CsK2Ho(PO4)2 (No. 164), electron carriers by HSE06 -> Seebeck coefficient at 900 K (doping 1e+18 per cm³) -542 μV/K, Seebeck coefficient at 900 K (doping 1e+19 per cm³) -346 μV/K, Seebeck coefficient at 900 K (doping 1e+20 per cm³) -168 μV/K
V3MoRu2 (No. 123), 99Ru Mössbauer spectrum by r2SCAN -> isomer shift against Ru metal (Ru) 0.06 mm/s, quadrupole coupling (Ru) -0.22 mm/s, field gradient Vzz (Ru) -2.86 ×10²¹ V/m², field gradient's asymmetry (Ru) 0.00
CaNiPt3O8 (No. 166), 300 K by r2SCAN+U -> lattice thermal conductivity (a) 31 W/(m K), lattice thermal conductivity (b) 31 W/(m K), lattice thermal conductivity (c) 4.5 W/(m K)
Cs2SiAs2 (010) surface (No. 72), top layer Cs, then As by r2SCAN+rVV10 -> surface energy 0.21 J/m²
Ru2As3P (Pm) by r2SCAN -> elastic constant (C11) 344 GPa, elastic constant (C12) 112 GPa, elastic constant (C13) 106 GPa, elastic constant (C22) 280 GPa, elastic constant (C23) 43.3 GPa, elastic constant (C33) 416 GPa
C12H36Cl3CrO6S6 (No. 148) by r2SCAN+rVV10 -> electrons per atom (filled shells, Cr 3d) 4.1, band centre from the valence band top (filled shells, Cr 3d) -1.91 eV, electrons per atom (filled shells, H 1s) 0.6, band centre from the valence band top (filled shells, H 1s) -5.43 eV, electrons per atom (filled shells, C 2p) 3.4, band centre from the valence band top (filled shells, C 2p) -5.32 eV
La8As3P3N (No. 166), oxygen on the phosphorus site, 1 in every 6 substituted by HSE06 -> substitution energy -1.43 eV
PbSn3Te4 (No. 221), electron carriers by r2SCAN + spin-orbit coupling (remark: The undoped crystal's own electrons and holes change the coefficient by 10 μV/K or more up to 10¹⁹ per cm³ at 300 K, up to 10²⁰ at 600 K and up to 10²⁰ at 900 K, and the second set's often at heavier doping and lower temperature too. Those values, of which some even have their sign reversed, hang on the overlap, and on giving electrons and holes the same relaxation time. r2SCAN can close a real gap. HSE06 gives these bands no gap) -> Seebeck coefficient at 600 K (doping 1e+18 per cm³) 54 μV/K, Seebeck coefficient at 600 K (doping 1e+19 per cm³) 20 μV/K, Seebeck coefficient at 600 K (doping 1e+20 per cm³) -98 μV/K, Seebeck coefficient at 600 K (doping 1e+21 per cm³) -94 μV/K